Calculated properties

Crystal & Symmetry & Theory & low-frequency dielectric constant \\
\hline
Ag2MnF5 & C2/c & r2SCAN+U and HSE06 & 7.4 \\